Hf2Mo2C3 in C2/m, #12, (001) face, 15.6 Å thick film by PBEsol+DMFT -> linear specific heat coefficient γ 9.163 mJ/(mol K²)
CaYbPBr in R3m, #160 by r²SCAN+rVV10 -> convex hull distance ΔE_hull 16 meV per atom, cohesive energy 4.16 eV/atom, DOS(E_F) 0.44 per eV per atom, bare electronic specific heat coefficient γ 4.16 mJ/(mol K²), mass density 5.26 g/cc, formation energy E_f calculated with spin–orbit coupling (SOC) -1.777 eV/atom